| formula | symmetry | method | result |
|---|---|---|---|
| monoclinic Au<sub>2</sub>RbCs<sub>5</sub>Ge<sub>8</sub> | #6 | MACE-MPA-0 (machine-learned potential) | unit cell volume 596.6 Å³; number of atoms in the cell 16 |
| cubic Co<sub>6</sub>Zr<sub>2</sub>B | #225 | r2SCAN meta-GGA | unit cell volume (Z = 4) 425.5 Å³ |